Computed values

Q: What does r²SCAN+U give for MgMn5Cr(PO4)6 (space group P1)?
A: The density is 3.41 g/cm³.

Task: estimate the r2SCAN result for Mn5Nb2Ti3 (space group Cm, No. 8).
Answer: density 6.72 g/cm³, cohesive energy 4.38 eV/atom and states at Fermi level 0.78 per eV per atom

Q: What does r2SCAN give for amorphous Zr79B13Si8 (remark: a learned potential made the glass)?
A: The density is 6.19 g/cm³.

Task: estimate the r2SCAN result for La2O9SiTi2 (space group C2/m, No. 12).
Answer: density 5.19 g/cm³, energy above competing phases -6 meV/atom and cohesive energy 6.90 eV/atom

Task: estimate the r²SCAN+rVV10 result for CdZnTeSe (space group R3m).
Answer: density 5.65 g/cm³, energy above competing phases 32 meV/atom and cohesive energy 2.70 eV/atom

Q: What does r2SCAN give for Mo4N3 (space group P6_3/mmc, No. 194)?
A: The density is 9.28 g/cm³, the energy above competing phases is 40 meV/atom, the cohesive energy is 5.70 eV/atom and the states at Fermi level is 0.44 per eV per atom.

Task: estimate the r2SCAN result for AsPd72Si23 (space group P1, No. 1).
Answer: density 9.96 g/cm³, energy above competing phases 0 meV/atom, cohesive energy 4.82 eV/atom and states at Fermi level 0.23 per eV per atom

Q: What does rVV10 give for C4MnNS5 (space group C2/c, No. 15)?
A: The density is 1.898 g/cm³, the mean distance to the nearest neighbour is 1.566 Å, the lattice constant a is 12.61 Å, the lattice constant b is 6.920 Å, the lattice constant c is 11.32 Å and the β of the conventional cell is 100.8 °.